{"compound": "Mg2Ag3Sn", "space_group": "P2/m", "method": "r2SCAN meta-GGA", "ρλ along the worst axis [×10⁻¹⁶ Ω m²]": 22.7}
{"compound": "tetragonal CaHgC4N4S4", "space_group": "I-4", "method": "HSE06 hybrid DFT", "computed minimum direct band gap [eV]": 3.504}
{"compound": "monoclinic Sn(SO3)2", "space_group": "P2_1/c", "system": "p-type conduction", "method": "r²SCAN with spin–orbit coupling", "maximum PF/τ at room temperature [×10¹⁰ W/(m K² s)]": 6.6, "maximum PF/τ at 600 K [×10¹⁰ W/(m K² s)]": 14, "maximum PF/τ at 900 K [×10¹⁰ W/(m K² s)]": 18}
{"compound": "orthorhombic Ho2NiGe6", "space_group": "Amm2", "method": "r2SCAN meta-GGA", "superconducting gap Δ neglecting 4f magnetic moments [meV]": 0.13, "spread in the superconducting gap Δ (no 4f moments) [%]": 130, "London penetration depth λL without 4f magnetic moments [nm]": 59, "coherence length ξ neglecting 4f moments [nm]": 840, "phonon-enhanced Sommerfeld coefficient [mJ/(K² mol of formula units)]": 6.6, "N(EF) for both spins [per eV per atom]": 0.21}
{"compound": "Ba2CaTi3O9", "space_group": "P4/mmm", "method": "G0W0 from r²SCAN", "computed Eg^G₀W₀ [eV]": 3.50}
{"compound": "hexagonal KHg2O2I", "space_group": "P6_222", "method": "r²SCAN+rVV10", "nearest-neighbour Hg–O distance [Å]": 2.01, "nearest-neighbour K–O distance [Å]": 2.63, "nearest-neighbour Hg–I distance [Å]": 3.43}
{"compound": "orthorhombic GaAl2P3", "space_group": "Imm2", "system": "P = 4 GPa", "method": "r2SCAN meta-GGA", "remark": "without LO-TO splitting", "ω_max(Γ) [1/cm]": 473}
{"compound": "monoclinic CuMgScSe3", "space_group": "P2_1/m", "method": "r2SCAN meta-GGA", "CBM effective mass [m_e]": 0.59}
{"compound": "Ti(IO3)4", "space_group": "P-1", "method": "r2SCAN meta-GGA", "average ħω_LO [meV]": 57}
{"compound": "hexagonal LuIr", "space_group": "P6_3/mmc", "method": "LDA+U+SOC", "D(E) averaged from about 0.2 eV below to about 0.2 eV above EF [states/eV per atom]": 0.737}
{"compound": "cubic NaMgLaAg", "space_group": "F-43m", "method": "PET-MAD-S 1.6 (machine-learned potential)", "G_Hill [GPa]": 11.42, "Young's modulus (Voigt–Reuss–Hill average) [GPa]": 30.78, "single-crystal elastic constant C11 [GPa]": 41.61, "single-crystal elastic constant C12 [GPa]": 29.66, "single-crystal elastic constant C44 [GPa]": 17.59, "Poisson's ratio (Hill)": 0.347}
{"compound": "tetragonal FeP", "space_group": "I4/mmm", "method": "DFT-LDA", "magnetic moment per atom [μB per atom]": 0.00}
{"compound": "tetragonal YMg2Ag2", "space_group": "I4/mmm", "method": "r2SCAN meta-GGA", "interband ε2 at 0.5 eV": 56, "interband ε2 at 0.75 eV": 28, "interband ε2 at 1 eV": 24, "interband ε2 at 1.25 eV": 13, "interband ε2 at 1.5 eV": 8.0, "interband ε2 at 2 eV": 11}
{"compound": "hexagonal BaSrNi2O6", "space_group": "P-6m2", "method": "r²SCAN+U", "calculated density [g/cm^3]": 5.78}
{"compound": "tetragonal SrZnAl3", "space_group": "I-4m2", "method": "r2SCAN meta-GGA", "Bader volume averaged over Sr sites [Å³]": 19.5, "Bader volume averaged over Zn sites [Å³]": 22.7, "Bader volume averaged over Al sites [Å³]": 21.7}
{"compound": "Mg2CoO4", "space_group": "Fd-3m", "method": "r²SCAN+U", "highest spin moment in any atom-centred sphere [Bohr magnetons]": 3.06}